First-principles data

O7Pt2Sr2 in Fd-3m, No. 227 | r2SCAN | DOS at EF 0.22 per eV per atom
Hg5MnSe2Te4 in P3m1 | MACE-MPA-0 (machine-learned potential) (remark: not the ground state) | lowest ω_opt(Γ) (< 0 if imaginary) 16.31 1/cm
O19Os6Pb4 in I23, No. 197 | r2SCAN | formation energy per atom -1.22 eV atom⁻¹
Cr6Ge6Zr in P6/mmm, No. 191, uniaxial strain ∥ [0001]: -2.25% | SCAN | electronic density of states near the Fermi level (within about 0.4 eV) 0.742 states/eV per atom